Computed values

- Mg4Ru5P2 (Pbam): DFT-r2SCAN number of electrons in occupied 4d states per Ru atom 7.7, band center ε_4d − EF of occupied Ru states -2.17 eV, number of electrons in occupied 3p states per P atom 3.4, band center ε_3p − EF of occupied P states -5.53 eV
- PtRh2Ba6 (P-31m): DFT-r2SCAN number of interstitial electrons per formula unit 0.12
- Sc3Mo on amorphous Al2O3: DFT-r2SCAN (remark: a learned potential made the glass; this method failed a lab check: effective work function on HfO₂) EWF 3.443 eV
- ScMn4N5 (Immm): DFT-PBEsol magnetic moment 0.00 Bohr magnetons per atom
- OsIn2MnO8 (Cmmm): r²SCAN+U computed Eg^dir 0.14 eV, computed electronic band gap Eg with SOC included 0.12 eV
- sulphotsumoite (Bi3Te2S): r²SCAN+rVV10 magnetic moment 0.00 Bohr magnetons per atom
- Sn2O3 (P21/c), -1.5% equibiaxial strain in (001): DFT-PBEsol atomic volume 13.7 Å³/atom
- a-Al2O3–largely disordered PdZr interface, with 7 O/nm² at the interface: r²SCAN with HSE06 band edges (remark: a learned potential made the glass; doubtful) p-type Schottky barrier 4.559 eV
- Ti3C2O (C2/m): DFT-r2SCAN product of resistivity and electron mean free path along the least favourable axis 14.4 ×10⁻¹⁶ Ω m²
- SiBCNH3Cl5 (P21/m): r²SCAN+rVV10 shortest C–H distance 1.09 angstrom, shortest B–N distance 1.41 angstrom, shortest Si–N distance 1.73 angstrom, shortest B–Cl distance 1.76 angstrom, shortest Si–Cl distance 2.03 angstrom
- WCa3O6 (Fm-3m), at 3 gigapascals: DFT-r2SCAN cell length a 8.140 angstrom, ρ_calc 4.927 g/cc, nearest-neighbor distance averaged over all atoms 2.124 angstrom, average first-shell bond length around the Ca site 2.739 angstrom
- AlIr4Ca2Ge3 (P-4m2): DFT-r2SCAN number of electrons in occupied 4p states per Ge atom 3.0, band center ε_4p − EF of occupied Ge states -4.20 eV
- Fe4ZrHf2As4 (Pm): DFT-r2SCAN magnetic moment 0.00 Bohr magnetons per atom
- Ga2GeTe (I-42d), Te-on-Ga antisite, in the growth regime where the defect forms most readily: r²SCAN+rVV10 with HSE06 band edges formation energy for EF in the middle of the band gap 2.44 eV
- Al2TeSCl2 (Cm): r²SCAN+rVV10 atomic volume 27.8 Å³/atom
- GaHf2Te4 (C2/m): r²SCAN+rVV10 shortest Hf–Te distance 2.87 angstrom, shortest Ga–Te distance 3.14 angstrom
- P63/mmc Cr2AlC(0001) on F-43m ZnTe(110): r²SCAN+rVV10 with HSE06 band edges (remark: this method failed a lab check: a barrier's change between two metals on one substrate) n-type Schottky barrier 0.84 eV, p-type Schottky barrier 1.19 eV
- Cu3Te4 (C2/m): DFT-r2SCAN Fermi-level DOS projected onto Cu 3d orbitals (per eV per Cu atom) 0.21, Fermi-level DOS projected onto Te 5s orbitals (per eV per Te atom) 0.018, Fermi-level DOS projected onto Te 5p orbitals (per eV per Te atom) 0.68
- NiCo2W, (100)-cut slab, t_film ≈ 9 Å, surface ∥ parent {110}_tet: GAM work function φ 4.58 eV
- HgSc3O (Pm-3m), spin-orbit: if heavy: the Boltzmann equation for a metal (on r²SCAN's electron-phonon coupling, with PBEsol's spin-orbit correction) ρph(300 K) 25.69 μΩ cm, electrical resistivity due to phonon scattering at room temperature in the direction of highest conductivity (r²SCAN plus any spin-orbit coupling correction) 25.69 μΩ cm, maximum-to-minimum directional resistivity ratio from r2SCAN with any spin-orbit coupling correction 1.00, r2SCAN electron mean free path at room temperature, including any spin-orbit correction 8.5 nm, Drude relaxation time at room temperature (r2SCAN, with any spin-orbit correction) 22.0 fs, 300 K resistivity of 8-nm-wide square nanowires from r2SCAN, corrected for spin-orbit interaction where applicable 41.5 μΩ cm
- Li2PdO2 (Immm), interstitial Li: r²SCAN with HSE06 band edges (remark: further charges may be stable) ZPL (h⁺ capture at q = 0) 2.16 eV, structural relaxation energy after a defect of charge 0 captures a hole 0.81 eV, mean phonon energy of the q → q + 1 hole-capture transition with q = 0 63 meV, lower bound on the electron–phonon coupling strength (Huang–Rhys S) for hole capture at defect charge 0 12.9, classical barrier height Eb for nonradiative h⁺ capture at q = 0 0.57 eV, luminescence band maximum for radiative capture of a hole by the defect with charge 0 1.35 eV
- Mo2CrFe3O12 (P-1): r²SCAN+U ρ_calc 4.75 g/cc, formation energy ΔEcp relative to the most competing phases 58 meV atom⁻¹
- Pt2BaS3 (P41212): DFT-HSE06 computed Eg^dir 2.28 eV, computed electronic band gap Eg with SOC included 2.06 eV, computed minimum direct band gap with spin-orbit coupling 2.20 eV
- MnTa2Se5 (Cmcm): r²SCAN+rVV10 saturation magnetization 0.20 T, P(EF) -51 %
- PtSi (P63/mmc): DFT-r2SCAN rigidity modulus 63.2 GPa, Young's modulus E 171 GPa, Poisson's ratio 0.36, ρ_calc 11.7 g/cc, bulk modulus 195 GPa, universal anisotropy index A^U 2.0; vs observed: PtSi (MnP type, Pnma): density = 12.4 g/cm³
- PtGd3 (Pnma): DFT-r2SCAN computed E_gap 0.00 eV
- amorphous Si51Al38P11 oxide: r²SCAN+rVV10 (remark: a learned potential made the glass) harmonic cV at 100 K 0.257 J g⁻¹ K⁻¹, harmonic cV at 150 K 0.414 J g⁻¹ K⁻¹, harmonic cV at 200 K 0.547 J g⁻¹ K⁻¹, harmonic cV at 250 K 0.659 J g⁻¹ K⁻¹, harmonic cV at room temperature 0.751 J g⁻¹ K⁻¹, harmonic cV at 400 K 0.889 J g⁻¹ K⁻¹
- CsCdPO4 (P21): DFT-r2SCAN (remark: signs depend on the cell's orientation) linear EO (Pockels) coefficient r52 0.92 pm/V, linear EO (Pockels) coefficient r41 0.79 pm/V, linear EO (Pockels) coefficient r61 -0.63 pm/V, linear EO (Pockels) coefficient r22 0.48 pm/V, linear EO (Pockels) coefficient r43 -0.33 pm/V, linear EO (Pockels) coefficient r63 0.24 pm/V
- HfTi5W2Zn4 (I4/mmm): DFT-HSE06 computed E_gap 0.00 eV
- Cu3Y3Sb4 (I-43d): r²SCAN+SOC (remark: The undoped crystal's own electrons and holes change the coefficient by 10 μV/K or more up to 10¹⁹ per cm³ at 600 K and up to 10²⁰ at 900 K, and the second set's often at heavier doping and lower temperature too. Those values, of which some even have their sign reversed, hang on the gap, and on giving electrons and holes the same relaxation time. r2SCAN usually makes a gap too narrow. HSE06 gives these bands a gap of 0.51 eV) undoped electrical conductivity over relaxation time at room temperature 0.0038 ×10¹⁸ per Ω m s, undoped electrical conductivity over relaxation time at 600 K 0.27 ×10¹⁸ per Ω m s, undoped electrical conductivity over relaxation time at 900 K 1.3 ×10¹⁸ per Ω m s
- VAlO4 (Cmcm), (110) slab, 9.1 Å thick: TASK surface IP 8.06 eV
- CaP5 (P21/m): DFT-r2SCAN g(EF) 0.28 per eV per atom